Q: What does DFT (r2SCAN) give for Pb3SnSeTe2S (Fmm2) (remark: doubtful: the cells may differ in a second way, such as a distortion that only some of them made, so their differences needn't come from the stated change)?
A: The energy relative to the Pmm2 order with 46% unlike pairs is -8.527 meV/atom.